First-principles data

Gd4BiSbS4 (P4/mmm) was studied in GGA-PBEsol, where its density equals 6.846 g/cm³, its mean distance to the nearest neighbour equals 2.851 Å, its lattice constant a equals 4.393 Å, its lattice constant c equals 13.67 Å and its mean distance from the S site to its 4 nearest neighbours equals 2.652 Å.